compound; space group; system; method; result
BaCaAuP; F-43m, No. 216; -; PBEsol; "softest optical mode frequency at q = 0 (negative if unstable) 72.35 cm^-1; linear birefringence (e-ray index minus o-ray index) 0.000"
copper monosulfide; P63mc, No. 186; (0001) in-plane biaxial strain of +2.4%; r2SCAN; softest optical mode frequency at q = 0 (negative if unstable) 21.92 cm^-1
Ti3VC2N2; R-3m, No. 166; -; PBEsol; softest optical mode frequency at q = 0 (negative if unstable) 159.3 cm^-1
TiFeNiAl; F-43m, No. 216; (001) biaxial strain, ε∥ = +4.5%, ε⊥ = 0; PBEsol; softest optical mode frequency at q = 0 (negative if unstable) 177.6 cm^-1